DFT results

DFT-r2SCAN predicts that MoTiVZn in P4mm, No. 99 has an elastic shear modulus of 49.1 GPa, a Young's modulus of 133 GPa, a Poisson's ratio ν of 0.35, a D_calc of 7.28 g/cm3, a bulk modulus of 151 GPa and a universal anisotropy factor A_U of 0.20.
DFT-r2SCAN gives Ba13Mg2 in P-1, No. 2 an elastic shear modulus of 5.6 GPa, a Young's modulus of 13.9 GPa, a Poisson's ratio ν of 0.24, a D_calc of 3.34 g/cm3, a bulk modulus of 8.8 GPa and a universal anisotropy factor A_U of 0.49.
r2SCAN+rVV10 gives Ca4GeSi in Pmc21, No. 26 an elastic shear modulus of 25 GPa and a Young's modulus of 61 GPa.
r2SCAN+U predicts that Bi2F8Fe in C2/m, No. 12 has an elastic shear modulus of 25.2 GPa, a Young's modulus of 67.2 GPa, a Poisson's ratio ν of 0.33, a D_calc of 6.47 g/cm3, a bulk modulus of 61.3 GPa and a universal anisotropy factor A_U of 6.4.
DFT-r2SCAN predicts that Mg4NaO12V3 in I-42d, No. 122 has an elastic shear modulus of 57.8 GPa, a Young's modulus of 149 GPa, a Poisson's ratio ν of 0.29, a D_calc of 3.41 g/cm3, a bulk modulus of 116 GPa and a universal anisotropy factor A_U of 0.16.
DFT-r2SCAN predicts that BNRuY in P4/nmm, No. 129 has an elastic shear modulus of 91.6 GPa, a Young's modulus of 240 GPa, a Poisson's ratio ν of 0.31, a D_calc of 7.07 g/cm3, a bulk modulus of 209 GPa and a universal anisotropy factor A_U of 0.22.
r2SCAN+rVV10 gives F8S in P-1, No. 2 an elastic shear modulus of 4 GPa and a Young's modulus of 10 GPa.
DFT-PBEsol predicts that B2Ba2O5 in P-1, No. 2 has an elastic shear modulus of 18 GPa and a Young's modulus of 49 GPa.
DFT-r2SCAN gives O6ThTi2 in C2/c, No. 15 an elastic shear modulus of 73 GPa and a Young's modulus of 193 GPa.
DFT-r2SCAN gives In3S2Se2 in C2/m, No. 12 an elastic shear modulus of 29.2 GPa, a Young's modulus of 73.0 GPa, a Poisson's ratio ν of 0.25, a D_calc of 5.60 g/cm3, a bulk modulus of 48.0 GPa and a universal anisotropy factor A_U of 0.21.
DFT-r2SCAN gives Ba3O4Sr in Cmmm, No. 65 an elastic shear modulus of 41.1 GPa, a Young's modulus of 105 GPa, a Poisson's ratio ν of 0.28, a D_calc of 5.77 g/cm3, a bulk modulus of 79.1 GPa and a universal anisotropy factor A_U of 0.04.
r2SCAN+rVV10 gives BiSbTe2S in R3m an elastic shear modulus of 19.1 GPa, a Young's modulus of 47.6 GPa, a Poisson's ratio ν of 0.24, a D_calc of 6.63 g/cm3, a bulk modulus of 27.8 GPa and a universal anisotropy factor A_U of 1.7.
DFT-r2SCAN gives V4Ir5Zn in P4/mmm an elastic shear modulus of 126 GPa, a Young's modulus of 324 GPa, a Poisson's ratio ν of 0.29, a D_calc of 14.9 g/cm3, a bulk modulus of 259 GPa and a universal anisotropy factor A_U of 0.56.
DFT-r2SCAN gives CoIr in Pmma an elastic shear modulus of 124 GPa, a Young's modulus of 324 GPa, a Poisson's ratio ν of 0.30, a D_calc of 16.5 g/cm3, a bulk modulus of 273 GPa and a universal anisotropy factor A_U of 0.12.
DFT-r2SCAN gives Cu4PdYb in F-43m, No. 216 an elastic shear modulus of 52.6 GPa, a Young's modulus of 138 GPa, a Poisson's ratio ν of 0.32, a D_calc of 10.4 g/cm3, a bulk modulus of 125 GPa and a universal anisotropy factor A_U of 0.03.
r2SCAN+U gives Co3V(PO4)4 in Pm an elastic shear modulus of 53.8 GPa, a Young's modulus of 127 GPa, a Poisson's ratio ν of 0.18, a D_calc of 3.75 g/cm3, a bulk modulus of 65.8 GPa and a universal anisotropy factor A_U of 0.32.
DFT-r2SCAN gives Y4IrSn3 in Pmm2 an elastic shear modulus of 34.4 GPa, a Young's modulus of 89.6 GPa, a Poisson's ratio ν of 0.30, a D_calc of 7.19 g/cm3, a bulk modulus of 75.3 GPa and a universal anisotropy factor A_U of 1.0.
DFT-r2SCAN gives Fe4VY in F-43m, No. 216 an elastic shear modulus of 58.4 GPa, a Young's modulus of 150 GPa, a Poisson's ratio ν of 0.29, a D_calc of 6.78 g/cm3, a bulk modulus of 117 GPa and a universal anisotropy factor A_U of 0.17.
DFT-r2SCAN gives InRh3Zn2 in P4/mmm, No. 123 an elastic shear modulus of 83.4 GPa, a Young's modulus of 218 GPa, a Poisson's ratio ν of 0.31, a D_calc of 10.7 g/cm3, a bulk modulus of 188 GPa and a universal anisotropy factor A_U of 0.37.
r2SCAN+rVV10 predicts that AsLa2N in P2/c, No. 13 has an elastic shear modulus of 29.9 GPa, a Young's modulus of 75.7 GPa, a Poisson's ratio ν of 0.26, a D_calc of 5.99 g/cm3, a bulk modulus of 52.5 GPa and a universal anisotropy factor A_U of 2.1.
DFT-r2SCAN gives C3Re2U2 in C2/m, No. 12 an elastic shear modulus of 99.8 GPa, a Young's modulus of 250 GPa, a Poisson's ratio ν of 0.26, a D_calc of 15.1 g/cm3, a bulk modulus of 162 GPa and a universal anisotropy factor A_U of 0.38.
DFT-r2SCAN predicts that MgPtSi in Pnma has an elastic shear modulus of 44 GPa and a Young's modulus of 118 GPa.
r2SCAN+rVV10 gives PbTe2 in I4/mcm, No. 140 an elastic shear modulus of 18 GPa and a Young's modulus of 47 GPa.
DFT-r2SCAN gives GeInRu2 in P4/mmm, No. 123 an elastic shear modulus of 71.8 GPa, a Young's modulus of 192 GPa, a Poisson's ratio ν of 0.34, a D_calc of 10.8 g/cm3, a bulk modulus of 199 GPa and a universal anisotropy factor A_U of 0.49.